First-principles data

amorphous Al₀.₅Si₀.₅O₁.₅N₀.₁₇ on a 4H-SiC substrate | dielectric-dependent PBE0 (remark: a learned potential made the glass) | calculated Eg of the dielectric 7.489 eV
amorphous Al72Sr28 oxide | r²SCAN+rVV10 (remark: a learned potential made the glass) | density 3.49 g/cm3
La-Pd-Pt-Ga compound La₂PdPt₃Ga₂ in P3m1, #156 | DFT (r2SCAN) | bare intraband plasma frequency ħω_p 4.65 eV | minimum Drude plasma frequency over polarization directions 3.66 eV | energy of the lowest-lying plasmon 12.23 eV | −ε1/ε2 at 633 nm 0.29 | solar absorptivity of the opaque material 40 % | luminous transmittance T_lum for a 10 nm thin film 40 %
zinc cobalt sulfide (ZnCoS₂) in R3m, #160 | hybrid DFT (HSE06) | calculated Eg (direct) 2.94 eV
niobium titanium carbide (NbTi₅C₆) in P3̄m1, #164, tungsten on the titanium site (site 1 of 3), site fraction 1/20 | r²SCAN-L (remark: doubtful: it includes the strain energy of another functional's geometry) | substitution energy 1.33 eV
hexagonal CrH in P63/mmc | HSEsol | E_f -0.04 eV per atom; vs experimental value: formation enthalpy -6 kJ/mol (298 to 423 K)
iron cobalt boride (Fe₄CoB₃) in I4/mcm, #140, u: 7.1, double counting: fixed, bands: r2scan, kelvin: 600 | r²SCAN+DMFT at 600 K with U = 7.1 eV and a fixed double counting | relative DMFT spectral weight of the magnetic ions at the poorer gap edge (taken as 0 for no gap or a gap set by a wide band) 0.00 %
CuP2S6 in C2/c | hybrid DFT (HSE06) | calculated Eg 0.33 eV
HT-GePtTi in Pnma, #62, -2.25% (001) biaxial strain, out-of-plane dimension fixed | DFT (r2SCAN) | mean NN distance 2.485 Å | minimum distance from Pt to its nearest neighbors 2.422 Å | longest Pt–neighbour distance in the first coordination sphere 3.056 Å
Al₂PSb in I4̄2d, #122, n-type conduction | HSE06+SOC | maximum PF/τ at room temperature 8.3 ×10¹⁰ W/(m K² s) | maximum PF/τ at 600 K 24 ×10¹⁰ W/(m K² s) | maximum PF/τ at 900 K 44 ×10¹⁰ W/(m K² s)
Ti-Fe-Al compound Ti₄Fe₅Al in P4/mmm, #123 | DFT (r2SCAN) (remark: metallic, and in good metals electrons carry most of the heat) | B/G ratio 1.75 | longitudinal sound velocity 7.37 km/s | speed of sound (transverse waves) 4.19 km/s | average speed of sound 4.66 km/s | Debye temperature TD 599 K | minimum phonon thermal conductivity 1.6 W/m-K
orthorhombic silicon disulfide in Ibam, #72, strained +5.4% in shear between [100] and [010] | HSE06+BSE | lowest direct exciton binding energy 0.971 eV | refractive index at 589 nm including excitonic effects 2.234
Au-Al compound AuAl in I4/mcm, #140 | DFT (r2SCAN) | a 8.748 Å | c 4.789 Å
potassium barium lead oxide (K₂BaPb₃O₈) in R3m, #160 | r²SCAN shifted to the HSE06 gap | ordinary refractive index at 589 nm 2.19 | refractive index nc at 589 nm 2.02
BaIrCl6 in C2/c | r²SCAN+rVV10 | magnetic moment per atom 0.00 μB per atom
Mn2SnS4 in Imma | DFT (r2SCAN) | minimum manganese–sulfur bond distance d_min 2.36 Å | minimum tin–sulfur bond distance d_min 2.53 Å
C14H20O2S in P1 | r²SCAN+SOC | valence-band spin splitting Δv 0.00 meV | conduction-band spin splitting 0.00 meV
CCl₂Hg₂N₂ in P2₁/c, #14 | DFT (r2SCAN) | E_f -0.11 eV per atom
Sc-Zr-Bi compound ScZr₂Bi in Cmcm, #63 | DFT (r2SCAN) | a 4.312 Å | lattice constant b 20.96 Å | c 4.318 Å | density 7.427 g/cm3 | mean NN distance 3.013 Å | minimum nearest-neighbour distance 2.975 Å
LiO₈Sb₃ in Immm, #71 | hybrid DFT (HSE06) | calculated Eg 2.36 eV
MoS2 on MoTe2 | r²SCAN+rVV10 with HSE06 band edges (remark: this method failed a lab check: barrier for holes) | valence-band offset (MoTe₂ minus MoS₂) 1.10 eV
MgPtSn in P63mc | DFT (r2SCAN) | E_f -0.59 eV per atom
As₃Ga₅Se₃ in Pmm2, #25 | r²SCAN+rVV10 | magnetic moment per atom 0.00 μB per atom
C in Fd-3m, Si on C's site next to interstitial C | hybrid DFT (HSE06) | E(0/+) - E_VBM 0.94 eV | E_CBM - E(0/+) 4.36 eV | E(2-/0) - E_VBM 3.84 eV | E_CBM - E(2-/0) 1.46 eV